r2SCAN+rVV10 run on Lu₂Ti₂O₇(100) [Fd3̄m] with a Ba₃SiO₅(001) [I4/mcm] overlayer finished: separation work = 1.94 J m⁻², minimum interfacial distance = 1.84 angstrom, interfacial dipole = -2.62 eV